Computed values

Task: estimate the SCAN result for hexagonal Mn<sub>6</sub>BSi<sub>2</sub> (P-62m) (no spin).
Answer: cell volume per atom 10.0 Å³ per atom

Task: estimate the DFT (r2SCAN) result for hexagonal SrNiCu (P-6m2).
Answer: cell volume per atom 20.8 Å³ per atom

Q: What does r²SCAN+rVV10 give for orthorhombic ZrAs<sub>2</sub>Se<sub>5</sub> (Pnma)?
A: The cell volume per atom is 24.1 Å³ per atom.

Q: What does r²SCAN+rVV10 give for trigonal NaBiSnCl<sub>6</sub> (P-31c)?
A: The cell volume per atom is 28.3 Å³ per atom.

Q: What does revPBE0 give for trigonal Hg<sub>4</sub>STe<sub>3</sub> (P3m1)?
A: The cell volume per atom is 33.7 Å³ per atom.

Task: estimate the AM05 result for cubic Pd<sub>3</sub>RuSi<sub>8</sub> (Pm-3m).
Answer: cell volume per atom 15.3 Å³ per atom

Task: estimate the DFT (r2SCAN) result for MoMnAs (F-43m).
Answer: cell volume per atom 14.7 Å³ per atom

Task: estimate the r²SCAN+rVV10 result for monoclinic In<sub>3</sub>Al<sub>7</sub>Sb<sub>10</sub> (Cm).
Answer: cell volume per atom 30.7 Å³ per atom

Q: What does rMS-RPBEl give for tetragonal SrAl<sub>6</sub> (P4/mmm)?
A: The cell volume per atom is 22.5 Å³ per atom.

Task: estimate the r²SCAN+rVV10 result for orthorhombic LaCuTe<sub>2</sub> (Pnma).
Answer: cell volume per atom 31.3 Å³ per atom

Task: estimate the r²SCAN+rVV10 result for trigonal Pd<sub>2</sub>Ga<sub>2</sub>Al (P-3m1).
Answer: cell volume per atom 15.9 Å³ per atom

Q: What does DFT (r2SCAN) give for monoclinic Ta<sub>3</sub>Nb<sub>8</sub> (C2/m)?
A: The cell volume per atom is 18.0 Å³ per atom.

Task: estimate the DFT (r2SCAN) result for Ca5TiN4F2 (Amm2).
Answer: cell volume per atom 15.6 Å³ per atom

Q: What does WC give for Ga2AlAs2Sb (P3m1)?
A: The cell volume per atom is 24.9 Å³ per atom.

Task: estimate the DFT (LDA) result for trigonal HfSn<sub>3</sub>S<sub>3</sub>Se<sub>5</sub> (P3m1) (+0.5% uniaxial strain along [11-20]).
Answer: cell volume per atom 23.4 Å³ per atom

Q: What does SOGGA give for tetragonal TaV<sub>5</sub>Ni<sub>2</sub> (P-4m2)?
A: The cell volume per atom is 12.9 Å³ per atom.